First-principles data

At the PET-OMAD-S (machine-learned potential) level, ZnGeSb in No. 164 shows a volume of the unit cell (6 atoms) of 155.8 Å³.
At the DFT-PBE level, Al6As5P in No. 157 shows a cell volume V of 276.3 Å³ and a number of atoms in the cell of 12.
At the DFT-PBEsol level, Al4PAs2Sb in No. 25 shows a cell volume of 189.6 Å³ and a number of formula units Z of 1.
According to HISS, PdPtSi4 in Fdd2 has a unit-cell volume (48 atoms) of 746.8 Å³.
According to DFT-r2SCAN, AgBiTeO6 in No. 163 has a unit cell volume of 255.8 Å³, a number of formula units Z of 2 and a volume per atom of 14.21 Å³.
According to MACE-MPA-0 (machine-learned potential), SrGa4Ge3 in P4/mmm (remark: doubtful: it relaxed to a cell whose proportions differ from the given one's by over 8%) has a unit-cell volume (Z = 1) of 184.3 Å³ and a volume per atom of 23.03 Å³.
At the r2SCAN+rVV10 level, Cd4ZnS5 in No. 160 shows a unit-cell volume (hexagonal axes) of 715.2 Å³ and a number of formula units Z of 3.
At the rigid-ion Morse (force field) level, GeSi2O6 in No. 5 shows a unit cell volume of 247.4 Å³ and a number of formula units Z of 2.
According to DFT-r2SCAN, Cd4O2SeS in I-4 has a conventional cell volume (Z = 2) of 337.5 Å³.
At the DFT-r2SCAN level, Ti2Re in No. 139 shows a volume of the conventional unit cell (6 atoms) of 96.24 Å³.
According to PET-OMAD-S (machine-learned potential), In4Te2SeS in No. 8 has a volume of the conventional unit cell (16 atoms) of 451.0 Å³.
At the DFT-r2SCAN level, Mg2Ag5In3 in No. 12 shows a cell volume V of 406.2 Å³, a number of atoms in the cell of 20 and a volume per atom of 20.31 Å³.